First-principles data

When Ra2SrIrO6 [Fm-3m, cubic] is calculated with HSE06, the calculated min. direct gap is 1.90 eV.
When C15H20O2 [Cc, monoclinic] is calculated with HSE06, the calculated min. direct gap is 5.05 eV and the calculated band-gap energy (incl. SOC) is 5.03 eV.
When Sr2SnS3F2 [Pnma, orthorhombic] is calculated with r2SCAN, the calculated min. direct gap is 2.53 eV and the calculated band-gap energy (incl. SOC) is 2.52 eV. In experiments on Sr2SnS3F2 (orthorhombic), the band gap is 3.06 eV.
We ran HSE06 on Cd2In6Sn2AsP9 [C2, monoclinic] and found that its calculated min. direct gap is 1.14 eV.